* cubic Mn2MoAl (space group #225): r²SCAN total magnetic moment 5.34 μB/formula unit
* monoclinic KNaPu2Br8 (space group #10): r2SCAN+U net moment 0.00 μB/formula unit
* tetragonal GdAgOSe (space group #129): r²SCAN (remark: another spin order may be lower) total spin moment 7.0 μB per formula unit
* orthorhombic RuFe (space group #65): PBE (remark: another spin order may be lower) total spin moment per formula unit 3.30 μB
* tetragonal SmRh2Ge2 (space group #129): r²SCAN (remark: 4f moments left out) net moment 0.00 μB/formula unit
* cubic Ni3Li (space group #221): LDA total spin moment per formula unit 0.71 μB
* tetragonal Fe3PtCo4 (space group #123): AM05 magnetic moment per formula unit 15.26 μB
* Ta3Pd2 (space group R-3m): r2SCAN+rVV10 net magnetic moment 0.00 μB/formula unit
* cubic MgVRu2 (space group #225): r²SCAN total spin moment per formula unit 0.00 μB
* AcNb3O9 (space group Pna21): r²SCAN net moment per formula unit 0.00 μB
* trigonal InAlMoO6 (space group #150): r2SCAN+U total magnetic moment per formula unit 0.00 μB
* rhombohedral LuYBi2 (space group #166): r²SCAN magnetic moment per formula unit 0.00 μB
* hexagonal Ti2CAs (space group #194): r²SCAN net moment per formula unit 0.00 μB
* orthorhombic Ba4Ir5Cd (space group #47): r²SCAN total spin moment 0.57 μB per formula unit
* rhombohedral PbRhF6 (space group #166): LDA (remark: doubtful: the smearing may have much effect on the result; another spin order may be lower) magnetic moment 0.79 μB per formula unit
* triclinic MgVF6 (space group #2): r2SCAN+U magnetic moment 1.00 μB/formula unit
* trigonal YIn5N6 (space group #156): r²SCAN magnetic moment per formula unit 0.00 μB
* monoclinic KRuHf2O6 (space group #12): r²SCAN (remark: another spin order may be lower) total magnetic moment 1.0 μB per formula unit
* Ni7CuGe4 (space group Pm): r²SCAN total magnetic moment 0.00 μB per formula unit
* Cu2Sb-type MnAlGe (space group #129): r²SCAN net moment 2.15 μB/formula unit
* rhombohedral LiCuMg3S4 (space group #160): r²SCAN total spin moment 0.00 μB/formula unit
* LuTi4C5 (space group R-3m): r²SCAN magnetic moment 0.00 μB per formula unit
* BiAl(BO3)2 (space group R-3): HSE06 net magnetic moment 0.00 μB/formula unit
* hexagonal RbSrBO3 (space group #194): r²SCAN net magnetic moment per f.u. 0.00 μ_B